Simulation summary

Within r²SCAN, cubic Ca4MgAu [F-43m, no. 216] is found to have a volume of 32.6 A^3/atom. Within a fit to the RPA's screening (on r2SCAN's bands), orthorhombic ScAl3N4 [Amm2, no. 38] is found to have a screening parameter of 1.38 Å⁻¹.